Computed values

| Compound | Space group | Theory | Result |
|---|---|---|---|
| NaGeSb | P63mc | DFT-r2SCAN | volume of the conventional unit cell (6 atoms) 167.1 Å³ |
| zinc-blende InSb | F-43m | PBE0 | cell volume 279.4 Å³; number of atoms in the cell 8 |
| Mg4Pt2PdAg | R-3m | DFT (LDA) | unit cell volume (hexagonal axes, 24 atoms) 369.9 Å³ |
| V3FeCo2C | Fd-3m | DFT-PBE | volume of the conventional unit cell (Z = 16) 1236 Å³ |
| Li5CuCl6 | C2/m | PET-MAD-S 1.6 (machine-learned potential) | cell volume (Z = 2) 403.4 Å³ |
| Zn4SnO5 | Pca2_1 | r2SCAN+rVV10 | volume of the conventional unit cell 1056 Å³; number of formula units Z 8; volume per atom 13.20 Å³ |
| Ni4Cu4Ga | I4/mmm | DFT-r2SCAN | unit cell volume 201.1 Å³; number of formula units Z 2 |
| NaAsF6 | R-3 | r2SCAN+rVV10+SOC | unit cell volume (hexagonal axes, Z = 3) 281.2 Å³ |
| Zr6TiGeO16 | C2 | SevenNet-l3i5+D3(BJ) (machine-learned potential) | unit cell volume (Z = 2) 538.6 Å³ |
| Mg2Zn3Te5 | C2 | DFT-r2SCAN | conventional cell volume 612.0 Å³; number of formula units Z 2 |
| Ta2V3Rh | R-3m | r2SCAN+D3(BJ)-ATM | unit-cell volume (hexagonal axes, 18 atoms) 267.5 Å³ |
| Lu4O5 | C2/m | DFT-r2SCAN | cell volume V (Z = 4) 529.6 Å³ |